DFT results

orthorhombic Zr₂VB₄ in Immm was studied in HSEsol, where its conventional cell volume (14 atoms) equals 150.0 Å³.
Within DFT-LDA, CoPdCu2N in P4/mmm is found to have a conventional cell volume (Z = 1) of 53.18 Å³.
tetragonal Cu₂ZnPbSe₄ in I4̄ was studied in PET-OMat-S (machine-learned potential), where its conventional cell volume equals 393.7 Å³ and its number of atoms in the cell equals 16.
Within r2SCAN meta-GGA, orthorhombic Ba₂GeSiN₄ in Cmc2₁ is found to have a conventional cell volume (32 atoms) of 639.0 Å³.
monoclinic SrPaBr₆ in C2/c was studied in r2SCAN+rVV10, where its conventional cell volume (Z = 4) equals 1222 Å³.
Within DFT (PBEsol), rhombohedral AgCu₃Co₂Bi₂ in R3m is found to have a conventional cell volume (hexagonal axes, Z = 3) of 391.1 Å³.
Li3AlGa2S6 in C2 was studied in PBE+D3(BJ), where its conventional cell volume equals 446.3 Å³ and its number of atoms in the cell equals 24.
Within r2SCAN meta-GGA, orthorhombic CdAlInO₄ in Imma is found to have a conventional cell volume (Z = 4) of 338.3 Å³ and a volume per atom of 12.08 Å³.
Within PBE+D3, filled skutterudite CeRu₄P₁₂ is found to have a conventional cell volume (34 atoms) of 512.4 Å³ and a volume per atom of 15.07 Å³.
Within DFT (PBEsol), orthorhombic CoPtNiAl in Pmmm is found to have a conventional cell volume of 48.84 Å³, a number of atoms in the cell of 4 and a volume per atom of 12.21 Å³.
Within r2SCAN+D3(BJ), orthorhombic Ti₂WMoS₈ in Imm2 is found to have a conventional cell volume (24 atoms) of 443.5 Å³.
Within DFT (PBEsol), orthorhombic TaW₂Mo in Pmmm is found to have a conventional cell volume (Z = 1) of 64.05 Å³.
monoclinic Ca₂HfTiO₆ in P2₁/c was studied in r2SCAN meta-GGA, where its conventional cell volume equals 238.0 Å³, its number of atoms in the cell equals 20 and its volume per atom equals 11.90 Å³.
B2 ScAl in Pm-3m was studied in PET-OMat-S (machine-learned potential), where its conventional cell volume (Z = 1) equals 38.64 Å³.
Within r2SCAN meta-GGA, trigonal Hf₅Mo₄ in P3̄m1 is found to have a conventional cell volume (9 atoms) of 169.5 Å³.
Within DFT-LDA, trigonal HgAs₂O₆ in P3̄1m is found to have a conventional cell volume of 102.9 Å³, a number of atoms in the cell of 9 and a volume per atom of 11.43 Å³.
Within r2SCAN meta-GGA, KBaOs2O6 in Fm-3m is found to have a conventional cell volume of 498.0 Å³ and a number of formula units Z of 4.
β-AlGaO₃ was studied in DFT (PBE), where its conventional cell volume equals 204.1 Å³ and its number of atoms in the cell equals 20.
Within r2SCAN meta-GGA, Al2Hf3N5 in C2/m is found to have a conventional cell volume of 208.4 Å³ and a number of formula units Z of 2.
Li2SrGeO4 in I-42m was studied in r2SCAN meta-GGA, where its conventional cell volume equals 187.4 Å³, its number of formula units Z equals 2 and its volume per atom equals 11.71 Å³.
Within r2SCAN meta-GGA, SrCu3O4 in Pm-3n is found to have a conventional cell volume (Z = 2) of 182.2 Å³.
cubic CaSi₂ (calcium disilicide) in P4₃32 was studied in HSE06 hybrid DFT, where its conventional cell volume (Z = 4) equals 257.7 Å³.
Within DFT (PBEsol), tetragonal BeCN₂ in I4̄2d is found to have a conventional cell volume of 299.1 Å³ and a number of formula units Z of 8.
Within r2SCAN meta-GGA, Ti6Ga2N in I4/mmm is found to have a conventional cell volume (18 atoms) of 266.6 Å³.